DFT results

Ti4SnO10 in P-1 by DFT (r2SCAN) (remark: has imaginary modes; without LO-TO splitting) → maximum zone-center phonon frequency (no LO-TO splitting) 802 cm⁻¹
La2AgZn3 in P-6m2 by PET-OMAD-S (machine-learned potential) (remark: doubtful: it relaxed to a cell whose proportions differ from the given one's by over 8%; without LO-TO splitting) → maximum zone-center phonon frequency (no LO-TO splitting) 156 cm⁻¹
CaLaAgTe₃ in #11 by r2SCAN+rVV10 (remark: without LO-TO splitting) → maximum zone-center phonon frequency (no LO-TO splitting) 195 cm⁻¹
TiTaC in #109 by SevenNet-l3i5 (machine-learned potential) (remark: without LO-TO splitting) → maximum zone-center phonon frequency (no LO-TO splitting) 660 cm⁻¹
SrBi₂O₆ in #162, +4.5% (101̄0) biaxial strain by vdW-DF-cx (remark: without LO-TO splitting) → maximum zone-center phonon frequency (no LO-TO splitting) 521 cm⁻¹
CaCu5-type SrPt₅, -2.4% (101̄0) biaxial strain by DFT (PBEsol) (remark: without LO-TO splitting) → maximum zone-center phonon frequency (no LO-TO splitting) 231 cm⁻¹
K₂SiSe₃ in #12 by r2SCAN+rVV10 (remark: has imaginary modes; without LO-TO splitting) → maximum zone-center phonon frequency (no LO-TO splitting) 474 cm⁻¹
Na4TlIn3O8 in R-3m by DFT (r2SCAN) (remark: without LO-TO splitting) → maximum zone-center phonon frequency (no LO-TO splitting) 499 cm⁻¹
Tl₃NbS₄ in #217 by r2SCAN+rVV10 (remark: without LO-TO splitting) → maximum zone-center phonon frequency (no LO-TO splitting) 420 cm⁻¹
Mo₂IrRh in #65 by DFT (PBEsol) (remark: without LO-TO splitting) → maximum zone-center phonon frequency (no LO-TO splitting) 223 cm⁻¹
SbAs₃Te₆ in #11 by PET-MAD-S 1.6 (machine-learned potential) (remark: without LO-TO splitting) → maximum zone-center phonon frequency (no LO-TO splitting) 206 cm⁻¹
Ag2CdI4 in I-42m, +1.2% biaxial strain in the (100) plane by DFT (r2SCAN) (remark: without LO-TO splitting) → maximum zone-center phonon frequency (no LO-TO splitting) 140 cm⁻¹
Aurivillius Bi₂NbO₅F in #29 by DFT (r2SCAN) (remark: without LO-TO splitting) → maximum zone-center phonon frequency (no LO-TO splitting) 899 cm⁻¹
Lu4Se5S in P-1, on the lattice of Y4Se5S by DFT (r2SCAN) (remark: without LO-TO splitting) → maximum zone-center phonon frequency (no LO-TO splitting) 248 cm⁻¹
B₃P₂Sb in #115 by hybrid DFT (HSE06) (remark: without LO-TO splitting) → maximum zone-center phonon frequency (no LO-TO splitting) 783 cm⁻¹
RbSnH in #40, same cell size and shape as KSnH by DFT (PBEsol) (remark: without LO-TO splitting) → maximum zone-center phonon frequency (no LO-TO splitting) 1513 cm⁻¹
Au₆AgPd in #65, same cell size and shape as Au₆LiAg by PET-MAD-S 1.6 (machine-learned potential) (remark: without LO-TO splitting) → maximum zone-center phonon frequency (no LO-TO splitting) 155 cm⁻¹
YCu₃Al₂ in #65 by PET-OMat-S (machine-learned potential) (remark: without LO-TO splitting) → maximum zone-center phonon frequency (no LO-TO splitting) 409 cm⁻¹
delta-CsPbI3 in Pnma by r2SCAN+rVV10 (remark: without LO-TO splitting) → maximum zone-center phonon frequency (no LO-TO splitting) 119 cm⁻¹
Hf₂WPd in #123 by DFT (PBEsol) (remark: without LO-TO splitting) → maximum zone-center phonon frequency (no LO-TO splitting) 168 cm⁻¹
Ta2TiNb3 in R-3m by DFT (PBEsol) (remark: without LO-TO splitting) → maximum zone-center phonon frequency (no LO-TO splitting) 369 cm⁻¹
Au6InSn in Cmmm by PET-OMat-S (machine-learned potential) (remark: without LO-TO splitting) → maximum zone-center phonon frequency (no LO-TO splitting) 151 cm⁻¹
C₁₄H₁₈Ag₂Cl₄N₂ in #12 by SevenNet-l3i5+D3(BJ) (machine-learned potential) (remark: doubtful: it relaxed to a cell whose proportions differ from the given one's by over 8%; without LO-TO splitting) → maximum zone-center phonon frequency (no LO-TO splitting) 3148 cm⁻¹
LaNbSe₄ in #88 by DFT (PBEsol) (remark: without LO-TO splitting) → maximum zone-center phonon frequency (no LO-TO splitting) 300 cm⁻¹